DFT results

We ran r2SCAN+rVV10 shifted to the HSE06 gap on monoclinic BiZnBa2P (P21/m, monoclinic) and found that its refractive index at long wavelengths is 3.21, its electronic permittivity is 10.3, its refractive index at 589 nm is 3.59, its birefringence at long wavelengths is 0.780, its birefringence at 589 nm is 0.291 and its onset of direct absorption at 1 per μm is 1.18 eV.
When monoclinic Th(NO3)2(OH)2·2H2O (C2/c, monoclinic) is calculated with r2SCAN+rVV10 shifted to the HSE06 gap, the refractive index at long wavelengths is 1.70, the electronic permittivity is 2.89, the refractive index at 589 nm is 1.72, the birefringence at long wavelengths is 0.186, the birefringence at 589 nm is 0.197 and the Abbe number is 46.
We ran r2SCAN shifted to the HSE06 gap on orthorhombic AlSc3O6 (Cmc21, orthorhombic) and found that its refractive index at long wavelengths is 1.96, its electronic permittivity is 3.82, its refractive index at 589 nm is 1.99, its birefringence at long wavelengths is 0.026, its birefringence at 589 nm is 0.027 and its Abbe number is 43.
We ran r2SCAN shifted to the HSE06 gap on orthorhombic CoC2N4H2 (Pnnm, orthorhombic) and found that its refractive index at long wavelengths is 1.83, its electronic permittivity is 3.36, its refractive index at 589 nm is 1.87, its birefringence at long wavelengths is 0.391, its birefringence at 589 nm is 0.407 and its Abbe number is 32.
We ran r2SCAN+rVV10 shifted to the HSE06 gap on triclinic C10H12F6FeN4O6S2 (P-1, triclinic) and found that its refractive index at long wavelengths is 1.52, its electronic permittivity is 2.32, its refractive index at 589 nm is 1.53, its birefringence at long wavelengths is 0.094, its birefringence at 589 nm is 0.100 and its Abbe number is 65.
We ran r2SCAN shifted to the HSE06 gap on hexagonal LaBaSi4N7 (P63mc, hexagonal) and found that its refractive index at long wavelengths is 2.17, its electronic permittivity is 4.71, its refractive index at 589 nm is 2.22, its birefringence at long wavelengths is 0.005, its birefringence at 589 nm is 0.007 and its Abbe number is 31.
We ran r2SCAN shifted to the HSE06 gap on Bi2InO4Cl (P4/mmm) and found that its refractive index at long wavelengths is 2.23, its electronic permittivity is 4.98, its refractive index at 589 nm is 2.31, its birefringence at long wavelengths is 0.082, its birefringence at 589 nm is 0.080 and its Abbe number is 20.
When monoclinic PuNa2SbTe4 (P2/m, monoclinic) is calculated with r2SCAN+rVV10 shifted to the HSE06 gap, the refractive index at long wavelengths is 3.07, the electronic permittivity is 9.40, the refractive index at 589 nm is 3.74, the birefringence at long wavelengths is 0.393, the birefringence at 589 nm is 0.928 and the onset of direct absorption at 1 per μm is 1.93 eV.
When hexagonal K2S2 (P63/mmc, hexagonal) is calculated with r2SCAN+rVV10 shifted to the HSE06 gap, the refractive index at long wavelengths is 1.83, the electronic permittivity is 3.35, the refractive index at 589 nm is 1.90, the birefringence at long wavelengths is 0.277, the birefringence at 589 nm is 0.328 and the onset of direct absorption at 1 per μm is 2.78 eV.
When TlCoNbS3 (P21/m) is calculated with r2SCAN shifted to the HSE06 gap, the refractive index at long wavelengths is 3.63, the electronic permittivity is 13.2, the refractive index at 589 nm is 3.67, the birefringence at long wavelengths is 0.672, the birefringence at 589 nm is 0.777 and the onset of direct absorption at 1 per μm is 1.02 eV.
We ran r2SCAN shifted to the HSE06 gap on rhombohedral HfSc2MgS6 (R3, rhombohedral) and found that its refractive index at long wavelengths is 2.60, its electronic permittivity is 6.75, its refractive index at 589 nm is 2.83, its birefringence at long wavelengths is 0.013, its birefringence at 589 nm is 0.035 and its Abbe number is 7.8.
When trigonal Ta2HgRa3O9 (P-3m1, trigonal) is calculated with r2SCAN shifted to the HSE06 gap, the refractive index at long wavelengths is 2.10, the electronic permittivity is 4.40, the refractive index at 589 nm is 2.14, the birefringence at long wavelengths is 0.011, the birefringence at 589 nm is 0.011 and the Abbe number is 33.
When orthorhombic Na2FrBS3 (Pmmn, orthorhombic) is calculated with r2SCAN+rVV10 shifted to the HSE06 gap, the refractive index at long wavelengths is 1.94, the electronic permittivity is 3.75, the refractive index at 589 nm is 2.00, the birefringence at long wavelengths is 0.185, the birefringence at 589 nm is 0.217 and the Abbe number is 21.
When monoclinic USr2Tl3S6 (C2/m, monoclinic) is calculated with r2SCAN+rVV10 shifted to the HSE06 gap, the refractive index at long wavelengths is 2.45, the electronic permittivity is 6.03, the refractive index at 589 nm is 2.63, the birefringence at long wavelengths is 0.109, the birefringence at 589 nm is 0.140 and the onset of direct absorption at 1 per μm is 2.89 eV.
We ran r2SCAN+rVV10 shifted to the HSE06 gap on cubic Bi4Au3Ce3 (I-43d, cubic) and found that its refractive index at long wavelengths is 5.05, its electronic permittivity is 25.5, its refractive index at 589 nm is 4.57, its onset of direct absorption at 1 per μm is 0.92 eV, its computed onset above band gap is 0.09 eV and its onset of direct absorption at 10 per μm is 1.14 eV.
We ran r2SCAN+rVV10 shifted to the HSE06 gap on rhombohedral RaAsH (R3m, rhombohedral) and found that its refractive index at long wavelengths is 2.45, its electronic permittivity is 6.01, its refractive index at 589 nm is 2.92, its birefringence at long wavelengths is 0.116, its birefringence at 589 nm is 0.288 and its onset of direct absorption at 1 per μm is 1.90 eV.